We ran r2SCAN+rVV10 on non-crystalline Nb2O5–Ta2O5–TiO2 (33.9 mol% Nb2O5, 23.6 mol% Ta2O5, 42.5 mol% TiO2) (remark: a learned potential made the glass) and found that its ion-clamped dielectric constant is 4.62 and its static dielectric constant is 25.1.
We ran r2SCAN+rVV10 on non-crystalline Si0.58Mg0.34Ca0.08O1.07N0.34 (remark: a learned potential made the glass) and found that its ion-clamped dielectric constant is 2.85 and its static dielectric constant is 8.10.
We ran r2SCAN+rVV10 on non-crystalline SiO2–Al2O3–CaO (75 mol% SiO2, 19 mol% Al2O3, 6 mol% CaO) (remark: a learned potential made the glass) and found that its ion-clamped dielectric constant is 2.30 and its static dielectric constant is 5.06.
We ran r2SCAN+rVV10 on non-crystalline ZrO2–HfO2–La2O3–SiO2 (59.9 mol% ZrO2, 24.6 mol% HfO2, 7 mol% La2O3, 8.6 mol% SiO2) (remark: a learned potential made the glass) and found that its ion-clamped dielectric constant is 4.31 and its static dielectric constant is 22.4.
We ran r2SCAN+rVV10 on amorphous Ge43Si19Te38 (remark: a learned potential made the glass) and found that its ion-clamped dielectric constant is 16.3 and its static dielectric constant is 25.2.
When non-crystalline SnO2–Al2O3–In2O3 (62.1 mol% SnO2, 19.3 mol% Al2O3, 18.6 mol% In2O3) is calculated with r2SCAN+rVV10 (remark: a learned potential made the glass), the ion-clamped dielectric constant is 3.93 and the static dielectric constant is 14.1.
When amorphous Al95La5 oxynitride with 50% N is calculated with r2SCAN+rVV10 (remark: a learned potential made the glass), the ion-clamped dielectric constant is 3.71 and the static dielectric constant is 11.0.
When non-crystalline SiO2–Y2O3–B2O3 (62.1 mol% SiO2, 24.1 mol% Y2O3, 13.8 mol% B2O3) is calculated with r2SCAN+rVV10 (remark: a learned potential made the glass), the ion-clamped dielectric constant is 2.88 and the static dielectric constant is 9.23.
When amorphous Zn77W14Ga9 oxide is calculated with r2SCAN+rVV10 (remark: a learned potential made the glass), the ion-clamped dielectric constant is 4.08 and the static dielectric constant is 14.6.
We ran r2SCAN+rVV10 on non-crystalline Ge18Sb17Se65 (at.%) (remark: a learned potential made the glass) and found that its ion-clamped dielectric constant is 7.60 and its static dielectric constant is 14.5.
We ran r2SCAN+rVV10 on amorphous Ta71Bi29 oxide (remark: a learned potential made the glass) and found that its ion-clamped dielectric constant is 4.61 and its static dielectric constant is 26.2.
When non-crystalline SiO2–Al2O3 (97.4 mol% SiO2, 2.6 mol% Al2O3) is calculated with r2SCAN+rVV10 (remark: a learned potential made the glass; the cells have voids), the ion-clamped dielectric constant is 2.16 and the static dielectric constant is 3.89.
When amorphous In63Sn23Si8W6 oxide is calculated with r2SCAN+rVV10 (remark: a learned potential made the glass), the ion-clamped dielectric constant is 4.19 and the static dielectric constant is 15.4.
We ran r2SCAN+rVV10 on non-crystalline HfO2–SrO–SiO2–ZrO2 (52 mol% HfO2, 19 mol% SrO, 18 mol% SiO2, 11 mol% ZrO2) (remark: a learned potential made the glass) and found that its ion-clamped dielectric constant is 3.69 and its static dielectric constant is 14.8.